Simulation summary

Calculations on YGaTeO6 [P-31c] with r²SCAN yield a me* of 0.51 m0.